Calculated properties

| crystal | space group | theory | result |
|---|---|---|---|
| CuHgInTe3 | Cm | r2SCAN+rVV10 | Cu 3d projected DOS at the Fermi level (states/eV per Cu atom) 0.002; Hg 5d projected DOS at the Fermi level (states/eV per Hg atom) 0.00; In 5s projected DOS at the Fermi level (states/eV per In atom) 0.00; In 5p projected DOS at the Fermi level (states/eV per In atom) 0.00; Te 5s projected DOS at the Fermi level (states/eV per Te atom) 0.00; Te 5p projected DOS at the Fermi level (states/eV per Te atom) 0.002 |
| HfCoSr4O8 | Cmmm, orthorhombic | r2SCAN+U | d_NN(Co–O) 1.86 angstrom; d_NN(Hf–O) 2.03 angstrom; d_NN(Sr–O) 2.42 angstrom |